NbCr2Si6 in No. 21 was studied in r²SCAN, where its stiffness coefficient c44 equals 147 GPa, its stiffness coefficient c55 equals 158 GPa and its stiffness coefficient c66 equals 154 GPa.